formula & symmetry & system & method & median mean free path of heat-carrying phonons [nm] & median group velocity of heat-carrying phonons [km s⁻¹] & thermal-conductivity-weighted median phonon lifetime [ps] \\
\hline
Cu3AsS4 & I-42m & at 300 K & r²SCAN & 86 & 2.6 & 31 \\
Bi2MgO6Sn & R3 & at 300 kelvin & r²SCAN & 57 & 2.5 & 21 \\
AlCuMn4Se8 & F-43m & at 300 kelvin & r²SCAN & 77 & 2.2 & 23 \\
F3OTa & Cmcm & at 600 kelvin & r2SCAN+rVV10 & 5.3 & 4.3 & 1.2 \\
Cu2Cr3TiS8 & R-3m & at 300 K & r²SCAN & 190 & 3.1 & 43 \\
Ca5Ir3O12 & P-62m & at 300 kelvin & r²SCAN & 28 & 3.1 & 8.8 \\
Rb4MgCdPb2 & C2/m & at 300 K & r²SCAN & 11 & 1.2 & 8.0 \\
As4Hf2Ni4Zr & Pm & at 300 kelvin & r²SCAN & 42 & 2.5 & 14 \\